Calculated properties

According to DFT-r2SCAN, Y5HfZn6 in Immm has an energy above the convex hull of 39 meV per atom, an atomisation energy per atom of 3.31 eV per atom, a DOS at the Fermi level of 0.70 per eV per atom, a bare Sommerfeld coefficient of 19.8 mJ/(mol K²), a ρ_calc of 6.50 g/cm³ and a spin-orbit-corrected formation energy per atom of -0.331 eV per atom. At the PBEsol+DMFT level, Co8Ag in I4/mmm shows a γ_el of 156.87 mJ/(mol K²). At the r2SCAN+rVV10 level, In4I4Br in C2/m shows an energy above the convex hull of 108 meV per atom, an atomisation energy per atom of 2.48 eV per atom, a DOS at the Fermi level of 0.48 per eV per atom, a bare Sommerfeld coefficient of 10.08 mJ/(mol K²), a ρ_calc of 5.00 g/cm³ and a spin-orbit-corrected formation energy per atom of -0.482 eV per atom. According to DFT-r2SCAN, Sc2GeS4 in Pnma has a phonon entropy at 50 K of 20.3 J/(mol K), a phonon entropy at 100 K of 63.7 J/(mol K), a phonon entropy at 200 K of 147.0 J/(mol K), a phonon entropy at 298 K of 207.2 J/(mol K), a phonon entropy at 600 K of 323.4 J/(mol K) and a phonon entropy at 1000 K of 410.9 J/(mol K). According to DFT-r2SCAN, Nowotny phase NNb5Si3 has an energy above the convex hull of 3 meV per atom, an atomisation energy per atom of 6.52 eV per atom, a DOS at the Fermi level of 0.35 per eV per atom, a bare Sommerfeld coefficient of 7.38 mJ/(mol K²) and a ρ_calc of 7.14 g/cm³. At the DFT-r2SCAN level, Ca2MgF6 in P42/mnm shows an isochoric heat capacity C_V at T = 50 K of 32.4 J/(mol K), an isochoric heat capacity C_V at T = 100 K of 89.1 J/(mol K), an isochoric heat capacity C_V at T = 200 K of 162.0 J/(mol K), an isochoric heat capacity C_V at T = 298 K of 191.7 J/(mol K), an isochoric heat capacity C_V at T = 600 K of 215.1 J/(mol K) and an isochoric heat capacity C_V at T = 1000 K of 221.4 J/(mol K). According to r2SCAN, harmonic, LaN2Nb in R-3m has a high-to-low edge ratio of the lowest-lying vibrational band gap at the r2SCAN level (1 if no gap opens) of 1.61, a phonon zero-point energy computed with the r2SCAN functional of 54.2 meV per atom and a r²SCAN-calculated S_vib at 298 K of 93.6 J/(mol K). According to DFT-r2SCAN, CaCu5-type Cu5Eu has an energy above the convex hull of 0.0 meV per atom, an atomisation energy per atom of 3.72 eV per atom, a DOS at the Fermi level of 0.56 per eV per atom, a bare Sommerfeld coefficient of 7.86 mJ/(mol K²) and a ρ_calc of 8.58 g/cm³. At the PBEsol+DMFT level, Ni3Pt3Zn2 in Pmmm shows a γ_el of 46.680 mJ/(mol K²). According to DFT-r2SCAN, Sr2ScRh4As3 in P-4m2 has an energy above the convex hull of 57 meV per atom, an atomisation energy per atom of 4.73 eV per atom, a DOS at the Fermi level of 0.39 per eV per atom, a bare Sommerfeld coefficient of 9.1 mJ/(mol K²) and a ρ_calc of 7.50 g/cm³. According to DFT-r2SCAN, IrNdP in I4_1md (remark: 4f levels left out) has an energy above the convex hull of 50 meV per atom, a DOS at the Fermi level of 0.55 per eV per atom, a bare Sommerfeld coefficient of 3.87 mJ/(mol K²), a ρ_calc of 10.23 g/cm³ and a spin-orbit-corrected formation energy per atom of -1.294 eV per atom. According to PBEsol+DMFT, RhSi2 in I4/mcm has a γ_el of 2.187 mJ/(mol K²). According to DFT-r2SCAN, Ge8Pd21 in I4_1/a has a phonon entropy at 50 K of 145 J/(mol K), a phonon entropy at 100 K of 418 J/(mol K), a phonon entropy at 200 K of 832 J/(mol K), a phonon entropy at 298 K of 1102 J/(mol K), a phonon entropy at 600 K of 1598 J/(mol K) and a phonon entropy at 1000 K of 1963 J/(mol K). At the PBEsol+DMFT level, Ti3FeIr2 in P4/mmm shows a γ_el of 11.994 mJ/(mol K²). At the DFT-r2SCAN level, AlCaYZn in F-43m shows an energy above the convex hull of 71 meV per atom, an atomisation energy per atom of 3.14 eV per atom, a DOS at the Fermi level of 0.42 per eV per atom, a bare Sommerfeld coefficient of 3.96 mJ/(mol K²) and a ρ_calc of 3.83 g/cm³. At the PBEsol+DMFT level, Ni2C in P42/mnm shows a γ_el of 2.865 mJ/(mol K²). According to DFT-r2SCAN, Mg2ZnZr in P4mm has an energy above the convex hull of 43 meV per atom, an atomisation energy per atom of 2.76 eV per atom, a DOS at the Fermi level of 0.49 per eV per atom, a bare Sommerfeld coefficient of 4.64 mJ/(mol K²) and a ρ_calc of 4.24 g/cm³. According to DFT-r2SCAN, TiW in P2_1/m has an isochoric heat capacity C_V at T = 50 K of 12.0 J/(mol K), an isochoric heat capacity C_V at T = 100 K of 30.6 J/(mol K), an isochoric heat capacity C_V at T = 200 K of 43.6 J/(mol K), an isochoric heat capacity C_V at T = 298 K of 46.8 J/(mol K), an isochoric heat capacity C_V at T = 600 K of 49.2 J/(mol K) and an isochoric heat capacity C_V at T = 1000 K of 49.6 J/(mol K). According to r2SCAN, harmonic, InLaO in P4/nmm has a high-to-low edge ratio of the lowest-lying vibrational band gap at the r2SCAN level (1 if no gap opens) of 1.24, a phonon zero-point energy computed with the r2SCAN functional of 33.4 meV per atom and a r²SCAN-calculated S_vib at 298 K of 110.7 J/(mol K). According to DFT-r2SCAN, La2Pd3PtGa2 in P3m1 has an energy above the convex hull of 36 meV per atom, an atomisation energy per atom of 4.87 eV per atom, a DOS at the Fermi level of 0.48 per eV per atom, a bare Sommerfeld coefficient of 9.04 mJ/(mol K²), a ρ_calc of 9.38 g/cm³ and a spin-orbit-corrected formation energy per atom of -0.922 eV per atom. According to r2SCAN+rVV10, CdMgP4Sn2 in I-4 has an isochoric heat capacity C_V at T = 50 K of 52.8 J/(mol K), an isochoric heat capacity C_V at T = 100 K of 100.8 J/(mol K), an isochoric heat capacity C_V at T = 200 K of 157.6 J/(mol K), an isochoric heat capacity C_V at T = 298 K of 178.4 J/(mol K), an isochoric heat capacity C_V at T = 600 K of 193.6 J/(mol K) and an isochoric heat capacity C_V at T = 1000 K of 197.6 J/(mol K). According to DFT-r2SCAN, Hf4GeC2As in P-6m2 has an energy above the convex hull of 38 meV per atom, an atomisation energy per atom of 6.92 eV per atom, a DOS at the Fermi level of 0.30 per eV per atom, a bare Sommerfeld coefficient of 5.60 mJ/(mol K²), a ρ_calc of 11.61 g/cm³ and a spin-orbit-corrected formation energy per atom of -0.988 eV per atom. At the r2SCAN+U level, Am2Mn2O7 in Fd-3m shows an energy above the convex hull of 46 meV per atom, a DOS at the Fermi level of 0.44 per eV per atom, a bare Sommerfeld coefficient of 11.4 mJ/(mol K²), a ρ_calc of 9.06 g/cm³ and a spin-orbit-corrected formation energy per atom of -2.658 eV per atom. At the PET-OMAD-S (machine-learned potential) level, AgBaTe3Y in Cmcm shows a lowest optical phonon frequency at Γ (imaginary shown as negative) of 33.22 cm⁻¹, a coefficient of linear expansion at room temperature averaged over the three principal axes of 17.62 10⁻⁶/K, a mode-averaged Grüneisen parameter at room temperature of 1.434, a constant-pressure heat capacity at room temperature of 150.12 J/(mol K) and a standard entropy at 298.15 K of 286.32 J/(mol K).